Calculated properties

formula  symmetry  functional  remark  result
ordered Cs₀.₂₅Rb₀.₅K₀.₂₅H  P4/mmm  PET-OMat-S (machine-learned potential)  -  cell volume (8 atoms) 226.6 Å³
TaSiGe₂  P-4m2  BEEF-vdW  -  unit-cell volume 96.77 Å³; number of formula units Z 1
VRh  Cmmm  PET-OMat-S (machine-learned potential)  -  unit cell volume (Z = 4) 109.5 Å³
Sr₃Ge₂O₇  I4/mmm  r2SCAN meta-GGA  -  conventional cell volume 291.4 Å³; number of atoms in the cell 24
InAs  -  optB88-vdW  -  unit cell volume 239.8 Å³; number of atoms in the cell 8
HgAs₂  I4₁22  r2SCAN meta-GGA  -  conventional cell volume (Z = 4) 311.8 Å³; volume per atom 25.98 Å³
YbNi₄In  F-43m  r2SCAN meta-GGA  -  cell volume V 335.5 Å³; number of atoms in the cell 24
LaIrAl₅  P4/mmm  SCAN+rVV10  -  conventional cell volume (Z = 1) 133.1 Å³
Y₂CuGaGe₂  Pmm2  r2SCAN meta-GGA  -  cell volume (6 atoms) 119.8 Å³
Co₄B₆O₁₃  I-43m  HSE06 hybrid DFT  -  conventional cell volume 416.8 Å³; number of formula units Z 2; volume per atom 9.060 Å³
Pb₂Ge₃C  Imm2  DFT-LDA  -  unit cell volume (12 atoms) 268.5 Å³
K₄NiAu₆Pb₂  R-3m  DFT (PBE)  -  volume of the unit cell (hexagonal axes) 1216 Å³; number of atoms in the cell 39
In₂AlGaO₆  R3  MACE-MPA-0+D3(BJ) (machine-learned potential)  -  volume of the conventional unit cell (hexagonal axes) 329.6 Å³; number of formula units Z 3
Ba₃Au  Cmcm  DFT (PBEsol)  -  unit cell volume (Z = 4) 712.6 Å³
Sr₂Ga₃Al  P-6m2  r2SCAN meta-GGA  -  conventional cell volume 157.4 Å³; number of formula units Z 1
CaY4Cu5  P4/mmm  r2SCAN meta-GGA  -  unit-cell volume (Z = 1) 210.6 Å³
CaOsSiO₅  C2/c  r2SCAN meta-GGA  -  unit cell volume (Z = 4) 376.0 Å³
Tb₃ZrS₆  Pnnm  r2SCAN meta-GGA  -  unit-cell volume (Z = 4) 845.2 Å³
RuPt₄  R-3m  optB88-vdW  -  volume of the conventional unit cell (hexagonal axes) 230.2 Å³; number of formula units Z 3
AgAlO₂  P4/mmm  PBE+D3(BJ)  -  unit cell volume 48.74 Å³; number of atoms in the cell 4; volume per atom 12.18 Å³
C15 CaPd₂  Fd-3m  DFT (PBE)  -  unit cell volume (Z = 8) 462.5 Å³
MgAs₄  P2₁/c  r2SCAN meta-GGA  -  unit cell volume 234.0 Å³; number of atoms in the cell 10; volume per atom 23.40 Å³
Sb₂Se₃  Pnma  PBE+D3(BJ)  -  unit-cell volume 526.9 Å³; number of formula units Z 4; volume per atom 26.34 Å³
ZrZn₇  Fm-3m  HSE06 hybrid DFT  -  unit cell volume 530.0 Å³; number of atoms in the cell 32
Al4Te2SeS  P3m1  SevenNet-0+D3(BJ) (machine-learned potential)  -  unit cell volume 209.1 Å³; number of formula units Z 1; volume per atom 26.13 Å³
TaNbN₂  Fdd2  DFT (PBEsol)  -  volume of the conventional unit cell 668.5 Å³; number of formula units Z 16
K2PdH3  Immm  r²SCAN+rVV10  -  unit-cell volume (Z = 2) 198.5 Å³
monoclinic AgO  -  r2SCAN meta-GGA  -  unit cell volume 108.2 Å³; number of formula units Z 4
Y₂ZnGa₃  Pmm2  r2SCAN meta-GGA  -  cell volume (Z = 1) 121.6 Å³
NaTlIn2Cl4  P2/m  PET-OMat-S (machine-learned potential)  -  volume of the conventional unit cell 252.0 Å³; number of formula units Z 1
Ce₂AuZnSi₂  P-6m2  HSE06 hybrid DFT  doubtful  volume of the conventional unit cell 134.8 Å³; number of formula units Z 1
CuAsTe₂  P-4m2  PET-OMat-S (machine-learned potential)  -  volume of the conventional unit cell 115.4 Å³; number of atoms in the cell 4